Simulation summary

HSE06 hybrid DFT run on aluminium arsenite (AlAsO3) in Pnma, #62 finished: cell volume = 195.8 Å³, number of formula units Z = 4, volume per atom = 9.790 Å³
PBE+D3 run on gallium mononitride (GaN) in P-6m2, #187 finished: cell volume (2 atoms) = 20.52 Å³, volume per atom = 10.26 Å³
r2SCAN meta-GGA run on ScGeTe in P4/nmm, #129 finished: conventional cell volume = 133.7 Å³, number of atoms in the cell = 6
MACE-MPA-0 (machine-learned potential) run on Li2HSeCl in Imma, #74 finished: conventional cell volume = 426.3 Å³, number of atoms in the cell = 20, volume per atom = 21.31 Å³
revPBE+D3(BJ) run on zinc(II) chloride (ZnCl2) in P4_2/nmc, #137 finished: unit-cell volume (Z = 2) = 141.1 Å³
EAM (force field) run on MoPt4Ni3 in I4/mmm finished: cell volume (Z = 2) = 213.9 Å³, volume per atom = 13.37 Å³
r2SCAN meta-GGA run on Sr2Ga in C2/m, #12 finished: volume of the conventional unit cell = 474.6 Å³, number of atoms in the cell = 12, volume per atom = 39.55 Å³
r2SCAN meta-GGA run on Sc3SiSe2 in Immm finished: unit cell volume = 246.0 Å³, number of formula units Z = 2
PET-OMAD-S+D3(BJ) (machine-learned potential) run on Cs2CuAuBr6 in I4/mmm finished: volume of the unit cell = 577.8 Å³, number of formula units Z = 2
GGA-PBEsol run on rhombohedral perovskite potassium metaniobate finished: conventional cell volume (hexagonal axes, 15 atoms) = 192.5 Å³, volume per atom = 12.83 Å³
r2SCAN meta-GGA run on Li3Si in Fm-3m, #225 finished: unit cell volume (Z = 4) = 233.0 Å³
MACE-MPA-0+D3(BJ) (machine-learned potential) run on yttrium trichloride (YCl3) in C2/m, #12 finished: unit cell volume (Z = 4) = 487.0 Å³